First-principles data

## HgSe [No. 84]
r2SCAN+rVV10 results
unit cell volume: 240.2 Å³
number of formula units Z: 4

## PoBiBr [No. 156]
r2SCAN+rVV10 results
unit cell volume (Z = 1): 107.3 Å³
volume per atom: 35.77 Å³

## Co4GePt [No. 187]
PBE results
unit cell volume (Z = 1): 74.93 Å³
volume per atom: 12.49 Å³

## GaBSb2 [No. 160]
PBEsol results
unit cell volume (hexagonal axes): 274.9 Å³
number of formula units Z: 3

## GaCu2ScO4 [No. 164]
PBE results
unit cell volume: 98.56 Å³
number of formula units Z: 1

## Zn3Hg3Rb4Ge2Se12 [No. 15]
r2SCAN results
unit cell volume: 2861 Å³
number of formula units Z: 4
volume per atom: 29.80 Å³

## PdNi3Sn2Si2 [Pm]
PET-OMat-S (machine-learned potential) results
unit cell volume (Z = 1): 125.1 Å³
volume per atom: 15.64 Å³

## In2Pt3CuCe4 [No. 38]
HSE06 results
unit cell volume: 445.6 Å³
number of formula units Z: 2
volume per atom: 22.28 Å³

## La3Au3Sb2AsH3 [R3]
PBEsol results
unit cell volume (hexagonal axes): 700.4 Å³
number of formula units Z: 3

## Pb4Ni2Pt [No. 166]
PBEsol results
unit cell volume (hexagonal axes): 443.0 Å³
number of atoms in the cell: 21
volume per atom: 21.09 Å³

## NiCu2AsS4 [No. 121]
PBEsol results
unit cell volume: 278.9 Å³
number of atoms in the cell: 16

## MgCd3SeTe3 [R3m]
PET-MAD-S 1.6+D3(BJ) (machine-learned potential) results
unit cell volume (hexagonal axes): 776.6 Å³
number of formula units Z: 3

## CdLiSeH [No. 166]
HSE06 results
unit cell volume (hexagonal axes): 459.1 Å³
number of formula units Z: 6

## Mg2Sb3As [C2]
HSE12s results
unit cell volume: 349.8 Å³
number of formula units Z: 2

## Ga2In2S5Se [No. 5]
PBEsol results
unit cell volume: 409.8 Å³
number of formula units Z: 2

## La2TeO6 [No. 148]
LAK results
unit cell volume (hexagonal axes): 403.8 Å³
number of formula units Z: 3
volume per atom: 14.96 Å³

## LiAu2Sn [Pmmn]
r2SCAN results
unit cell volume (8 atoms): 142.9 Å³

## Ca(N3)2 [Fddd]
r2SCAN results
unit cell volume: 736.4 Å³
number of atoms in the cell: 56

## Pd5Pt2Fe3 [No. 123]
PBEsol results
unit cell volume: 138.4 Å³
number of formula units Z: 1
volume per atom: 13.84 Å³

## BaAg2SnSe4 [I-42m]
PBEsol results
unit cell volume (Z = 2): 434.2 Å³

## Ni4MgCaO8 [No. 82]
PBE results
unit cell volume (Z = 2): 306.6 Å³
volume per atom: 10.95 Å³

## SnHf2S6 [No. 12]
r2SCAN+D3(BJ) results
unit cell volume: 407.0 Å³
number of atoms in the cell: 18

## GaAgCl4 [No. 12]
MACE-MPA-0+D3(BJ) (machine-learned potential) results
unit cell volume: 284.9 Å³
number of formula units Z: 2
volume per atom: 23.74 Å³

## Ni4NaP2 [No. 136]
r2SCAN+rVV10 results
unit cell volume: 170.0 Å³
number of formula units Z: 2

## Ni2Rb7F11 [No. 139]
r2SCAN results
unit cell volume (40 atoms): 726.8 Å³

## SrPb2Ge2O7 [R-3c]
r2SCAN results
unit cell volume (hexagonal axes, 216 atoms): 3687 Å³
volume per atom: 17.07 Å³

## Sn3AsO4F3 [No. 146]
PBEsol results
unit cell volume (hexagonal axes, 33 atoms): 596.1 Å³

## Nb5V [Cmmm]
PBEsol results
unit cell volume (12 atoms): 201.7 Å³

## AlAu5 [No. 123]
PBEsol results
unit cell volume (6 atoms): 100.4 Å³

## HfTiLiCuSn4 [Pmm2]
r2SCAN results
unit cell volume (Z = 1): 155.6 Å³

## FeNi [No. 221]
SevenNet-l3i5 (machine-learned potential) results
unit cell volume (Z = 1): 22.56 Å³

## AuLaBa2 [No. 99]
PET-MAD-S 1.6 (machine-learned potential) results
unit cell volume: 164.9 Å³
number of atoms in the cell: 4